Simulation summary

We ran HSE06 on Zr2Ru3PtSi3 in Amm2, #38 and found that its theoretical electronic band gap is 0.00 eV.
When Ti3O5(SeO3) in P1 is calculated with r2SCAN, the bulk modulus B0 is 84 GPa.